DFT results

CaUO2(SeO3)2 [P-1] by r2SCAN with spin–orbit coupling -> valence-band spin splitting Δ_v 0.00 meV, k-linear spin-splitting coefficient of the valence band 0.00 eV Å, energy separation of the spin-split conduction bands 0.00 meV, spin-splitting parameter α of the conduction band 0.00 eV Å
Bi2 S2 Se1, 2D sheet by r2SCAN meta-GGA -> ionisation energy 6.64 eV